DFT (PBEsol) run on CaMgSe₂ [R3̄m] finished: heat capacity at constant pressure at 300 K = 96.72 J/(mol K), entropy at 298.15 K = 135.96 J/(mol K), long-wavelength refractive index (mean over directions) = 2.498, birefringence (extraordinary less ordinary index) = 0.011
r2SCAN meta-GGA run on NbRhSb [F4̄3m] (remark: doubtful: the smearing may have much effect on the result) finished: heat capacity at constant pressure at 300 K = 75.54 J/(mol K), entropy at 298.15 K = 118.11 J/(mol K)
DFT (PBEsol) run on KInS2 [R3m] finished: heat capacity at constant pressure at 300 K = 95.88 J/(mol K), entropy at 298.15 K = 134.56 J/(mol K), long-wavelength refractive index (mean over directions) = 2.369, birefringence (extraordinary less ordinary index) = -0.342
DFT (PBEsol) run on RbScSe₂ [R3̄m] finished: heat capacity at constant pressure at 300 K = 97.88 J/(mol K), entropy at 298.15 K = 155.20 J/(mol K), long-wavelength refractive index (mean over directions) = 2.596
DFT (PBEsol) run on Ca2SbI [R-3m] finished: heat capacity at constant pressure at 300 K = 99.96 J/(mol K), entropy at 298.15 K = 175.52 J/(mol K), long-wavelength refractive index (mean over directions) = 2.693
DFT (PBEsol) run on Zr₂CN₄ [P3̄m1] finished: heat capacity at constant pressure at 300 K = 120.40 J/(mol K), entropy at 298.15 K = 117.53 J/(mol K), long-wavelength refractive index (mean over directions) = 2.656, birefringence (extraordinary less ordinary index) = 0.296
DFT (PBEsol) run on Sc₄SbAs₃ [Pm3̄m] (remark: doubtful: differences from other cells or methods may come from unequal k-meshes, smearings or other settings) finished: heat capacity at constant pressure at 300 K = 189.52 J/(mol K), entropy at 298.15 K = 249.84 J/(mol K)
DFT (PBEsol) run on MgLaAgP₂ [P3m1] finished: heat capacity at constant pressure at 300 K = 117.15 J/(mol K), entropy at 298.15 K = 157.95 J/(mol K), long-wavelength refractive index (mean over directions) = 3.663
DFT (PBEsol) run on B2 IrGa (remark: doubtful: the result may have an error that comes from the set-up or the analysis) finished: heat capacity at constant pressure at 300 K = 48.58 J/(mol K), entropy at 298.15 K = 70.50 J/(mol K)
DFT (PBEsol) run on Ba₃S₂Se [P3̄m1] finished: heat capacity at constant pressure at 300 K = 147.54 J/(mol K), entropy at 298.15 K = 250.02 J/(mol K), long-wavelength refractive index (mean over directions) = 2.276, birefringence (extraordinary less ordinary index) = -0.003
DFT (PBEsol) run on ZrPtIn [F4̄3m] (remark: doubtful: the average over energy may be far from the value at the Fermi level itself, and can even change the other way) finished: heat capacity at constant pressure at 300 K = 76.23 J/(mol K), entropy at 298.15 K = 121.26 J/(mol K)
DFT (PBEsol) run on ScInN₂ [R3̄m] finished: heat capacity at constant pressure at 300 K = 81.48 J/(mol K), entropy at 298.15 K = 78.24 J/(mol K), long-wavelength refractive index (mean over directions) = 3.146